First-principles data

Compound & Space group & System & Method & Remark & Result \\
\hline
CaO3Sr2 & P-3m1 & native O interstitial & r2SCAN with HSE06 band edges & - & zero-phonon energy for hole capture at a centre of charge -2 2.78 eV; relaxation energy for hole capture in charge state -2 1.27 eV; average phonon energy for hole capture in charge state -2 38 meV; lower-bound Huang-Rhys factor for capture of a hole by the defect with charge -2 33.7; classical NMP hole-capture barrier (initial charge state -2) 0.45 eV; vertical emission energy for radiative hole capture by the -2 state 1.51 eV \\
CGe3Si3Sn & R3m & - & r2SCAN-L & - & N(E) within ~0.2 eV of EF 0.029 states/eV per atom \\
CuFS2 & C222_1 & - & r2SCAN with spin–orbit coupling & The undoped crystal's own electrons and holes change the coefficient by 10 μV/K or more up to 10²¹ per cm³ at 300 K, up to 10²¹ at 600 K and up to 10²¹ at 900 K, and the second set's often at heavier doping and lower temperature too. Those values, of which some even have their sign reversed, hang on the overlap, and on giving electrons and holes the same relaxation time. r2SCAN can close a real gap. HSE06 gives these bands no gap & undoped Seebeck coefficient α at 300 K (scattering rate ∝ DOS) 0 μV/K; undoped Seebeck coefficient α at 600 K (scattering rate ∝ DOS) 0 μV/K; undoped Seebeck coefficient α at 900 K (scattering rate ∝ DOS) -1 μV/K \\
CdIr2Sn2 & P-3m1 & biaxially strained by +1% in the (0001) plane & PBEsol & - & lowest zone-centre optic mode frequency (negative when imaginary) 74.43 cm^-1 \\
LiYS2 & R-3m & - & r2SCAN & - & Li phonon band center 189 cm^-1; Y phonon band center 151 cm^-1; S phonon band center 225 cm^-1 \\
Ga9Mg2Pr3 & Immm & - & r2SCAN & - & E_f -0.55 eV per atom \\
Ge6Mn7Y4 & Im-3m & - & r2SCAN & - & bulk modulus B0 82 GPa \\
HfO2 & P2_1/c & diffusion of Hf-site Ta via Hf vacancies, monoclinic, -3 charge state & HSE06 & - & migration barrier Em in the [0 0 1] direction 3.50 eV; highest saddle-point energy for solute jumps 3.50 eV \\
sulvanite-type Cu3TaTe4 & - & - & r2SCAN & - & shear modulus μ 23 GPa; Young's modulus (Y) 57 GPa \\
Fe2TiSi & Fm-3m & - & r2SCAN & - & temperature coefficient of the valence band edge at 300 K (fixed lattice) 0.06 meV/K; VBM ZPR (fixed lattice) 22 meV; valence band edge shift at 300 K (fixed lattice) 31 meV \\
NiPd2Ta & P4/mmm & biaxially strained by -2.4% in the (001) plane & HSE06 & - & lowest zone-centre optic mode frequency (negative when imaginary) 105.3 cm^-1 \\
Cs3RbCl4 & Cmmm & - & r2SCAN+rVV10 & - & 5p-projected electron count per Cs site in the occupied bands 6.0; centre of gravity of the occupied Cs 5p states with respect to the top of the valence band -5.84 eV; 4p-projected electron count per Rb site in the occupied bands 6.0; centre of gravity of the occupied Rb 4p states with respect to the top of the valence band -8.37 eV; 3p-projected electron count per Cl site in the occupied bands 5.8; centre of gravity of the occupied Cl 3p states with respect to the top of the valence band -0.34 eV \\
MgMoSc & P4/nmm & - & r2SCAN & - & shear modulus μ 47.2 GPa; Young's modulus (Y) 117 GPa; Poisson coefficient 0.24; calculated density 4.50 g/cm³; hydrostatic bulk modulus 68.8 GPa; universal elastic anisotropy index 1.3 \\
CrSbTe3 & Pnma & - & r2SCAN+rVV10 & - & nearest-neighbour Cr–Te distance 2.71 Å; nearest-neighbour Sb–Te distance 2.88 Å \\
O6SrTeTi & P-31c & - & r2SCAN & - & average self-force constant of Sr 94 N/m; average self-force constant of Ti 359 N/m; average self-force constant of Te 746 N/m; average self-force constant of O 230 N/m \\
LiNdO4Ti & P4/nmm & at a temperature of 300 K & r2SCAN & - & phononic part of the thermal conductivity for heat flow along the crystallographic a axis 6.7 W/(m K); lattice thermal conductivity along the b axis 6.7 W/(m K); κ_lat (c axis) 4.2 W/(m K) \\